Calculated properties

- Pt<sub>3</sub>Cd<sub>4</sub> (No. 12): PET-OMat-S (machine-learned potential) volume of the conventional unit cell 293.8 Å³, number of atoms in the cell 14
- GaAlO<sub>3</sub> (No. 155): MACE-MPA-0 (machine-learned potential) unit cell volume (hexagonal axes) 280.0 Å³, number of formula units Z 6
- Ni<sub>2</sub>Co<sub>7</sub> (No. 71): r2SCAN volume of the conventional unit cell 192.9 Å³, number of atoms in the cell 18
- Sc4Bi2AsTe (Cmmm): r2SCAN unit-cell volume 401.1 Å³, number of atoms in the cell 16
- IrPTe (No. 31): optB88-vdW unit cell volume 120.9 Å³, number of atoms in the cell 6, volume per atom 20.14 Å³
- K2NiF4-type Sr<sub>2</sub>TiO<sub>4</sub>: PET-OMat-S (machine-learned potential) conventional cell volume (Z = 2) 195.3 Å³, volume per atom 13.95 Å³
- SnGeO<sub>4</sub> (No. 31): SevenNet-0 (machine-learned potential) conventional cell volume 133.7 Å³, number of formula units Z 2
- GdCuAl<sub>2</sub> (No. 65): r2SCAN unit cell volume 307.4 Å³, number of atoms in the cell 16
- Pt<sub>2</sub>Nb<sub>3</sub>O<sub>7</sub> (No. 51): r2SCAN conventional cell volume (24 atoms) 329.8 Å³
- TiWPtAl<sub>3</sub> (No. 38): r2SCAN+SOC unit cell volume (12 atoms) 180.2 Å³
- Cs2SnTeSe2 (C2/m): r2SCAN+rVV10 cell volume 1023 Å³, number of formula units Z 4
- Ta<sub>2</sub>Ru<sub>5</sub>Rh (No. 38): SOGGA cell volume V (16 atoms) 227.3 Å³